{"compound": "Cl12Cs3Sn4", "space_group": "Im-3m", "method": "r2SCAN+rVV10", "mean Bader charge (Cs) [e]": 0.89, "mean Bader charge (Sn) [e]": 1.44, "mean Bader charge (Cl) [e]": -0.70}
{"compound": "Ba2CaCoV2F14", "space_group": "C2/c", "method": "r2SCAN+U", "mean Bader charge (Ba) [e]": 1.77, "mean Bader charge (Ca) [e]": 1.70, "mean Bader charge (Co) [e]": 1.56, "mean Bader charge (V) [e]": 2.10, "mean Bader charge (F) [e]": -0.79}
{"compound": "Br2Cs2I4Tc", "space_group": "C2/m", "method": "r2SCAN+rVV10", "mean Bader charge (Cs) [e]": 0.83, "mean Bader charge (Tc) [e]": 1.18, "mean Bader charge (I) [e]": -0.45, "mean Bader charge (Br) [e]": -0.52}
{"compound": "CuScTi", "space_group": "P4/nmm", "method": "r2SCAN", "mean Bader charge (Sc) [e]": 0.92, "mean Bader charge (Cu) [e]": -1.55}
{"compound": "Ag2AuCu2Zn2", "space_group": "C2/m", "method": "r2SCAN", "mean Bader charge (Cu) [e]": 0.05, "mean Bader charge (Ag) [e]": -0.13, "mean Bader charge (Au) [e]": -0.67, "mean Bader charge (Zn) [e]": 0.41}
{"compound": "ZrCuP", "space_group": "P4/nmm", "method": "r2SCAN", "mean Bader charge (Zr) [e]": 1.35, "mean Bader charge (Cu) [e]": 0.10, "mean Bader charge (P) [e]": -1.46}
{"compound": "Se4SnV", "space_group": "C2/m", "method": "r2SCAN+rVV10", "mean Bader charge (Sn) [e]": 1.31, "mean Bader charge (V) [e]": 1.44, "mean Bader charge (Se) [e]": -0.69}
{"compound": "Cu2C3N3H5I2", "space_group": "P-1", "method": "r2SCAN+rVV10", "mean Bader charge (Cu) [e]": 0.45, "mean Bader charge (C) [e]": 0.41, "mean Bader charge (N) [e]": -0.58, "mean Bader charge (H) [e]": 0.11, "mean Bader charge (I) [e]": -0.45}
{"compound": "MgTi2O5", "space_group": "P21", "method": "r2SCAN", "mean Bader charge (Mg) [e]": 1.77, "mean Bader charge (Ti) [e]": 2.34, "mean Bader charge (O) [e]": -1.29}
{"compound": "Co3Ge3H2Zr3", "space_group": "P-62m", "method": "r2SCAN", "mean Bader charge (Zr) [e]": 1.62, "mean Bader charge (Co) [e]": -0.63, "mean Bader charge (Ge) [e]": -0.64, "mean Bader charge (H) [e]": -0.54}
{"compound": "K3O4Pt2", "space_group": "Cmcm", "method": "r2SCAN", "mean Bader charge (K) [e]": 0.84, "mean Bader charge (Pt) [e]": 0.82, "mean Bader charge (O) [e]": -1.04}
{"compound": "EuO6RuTe", "space_group": "P-31c", "method": "r2SCAN", "mean Bader charge (Eu) [e]": 2.01, "mean Bader charge (Ru) [e]": 1.75, "mean Bader charge (Te) [e]": 3.29, "mean Bader charge (O) [e]": -1.18}
{"compound": "CrP2RbS3Se4", "space_group": "C2", "method": "r2SCAN+rVV10", "mean Bader charge (Rb) [e]": 0.86, "mean Bader charge (Cr) [e]": 1.31, "mean Bader charge (P) [e]": 0.98, "mean Bader charge (Se) [e]": -0.46, "mean Bader charge (S) [e]": -0.76}
{"compound": "La2MgY6", "space_group": "Pnnm", "method": "r2SCAN", "mean Bader charge (La) [e]": -0.47, "mean Bader charge (Y) [e]": 0.33, "mean Bader charge (Mg) [e]": -1.06}
{"compound": "SbSe4V", "space_group": "C2/m", "method": "r2SCAN+rVV10", "mean Bader charge (V) [e]": 1.45, "mean Bader charge (Sb) [e]": 1.21, "mean Bader charge (Se) [e]": -0.66}
{"compound": "Ba2MgTe5Y", "space_group": "Cmc2_1", "method": "r2SCAN+rVV10", "mean Bader charge (Ba) [e]": 1.41, "mean Bader charge (Y) [e]": 1.85, "mean Bader charge (Mg) [e]": 1.59, "mean Bader charge (Te) [e]": -1.25}